DFT results

We ran r2SCAN on Ag4Zn2Al (space group #65) and found that its width of hyperbolic range is 0.00 eV and its mean interband ε2 from 800 to 2500 nm is 37.